Simulation summary

With r2SCAN, we obtain for Bi3Sc6Sr (space group No. 99) a cell volume (10 atoms) of 283.5 Å³.

Calculations on Lu2SiCl2 (space group No. 166) with r2SCAN+rVV10 yield a unit-cell volume (hexagonal axes) of 366.0 Å³ and a number of formula units Z of 3.

With r2SCAN, we obtain for Zn4Se3Te (space group No. 156) a unit cell volume (8 atoms) of 193.4 Å³.

Calculations on SrIr3B2 (space group P6/mmm) with AM05+U yield a unit cell volume of 80.91 Å³, a number of atoms in the cell of 6 and a volume per atom of 13.49 Å³.

With EAM (force field), we obtain for Cu3Au4 (space group No. 139) (remark: doubtful: it relaxed to a cell whose proportions differ from the given one's by over 8%) a unit-cell volume of 201.1 Å³ and a number of atoms in the cell of 14.

Calculations on Al2EuGe2 (space group No. 164) with PET-OMat-S (machine-learned potential) yield a cell volume (5 atoms) of 112.0 Å³.

Calculations on NaBF4 (space group I41/a) with r2SCAN0 yield a unit cell volume of 252.2 Å³, a number of formula units Z of 4 and a volume per atom of 10.51 Å³.

With r2SCAN+rVV10, we obtain for NbU3Sb5 (space group No. 193) a cell volume of 454.3 Å³ and a number of atoms in the cell of 18.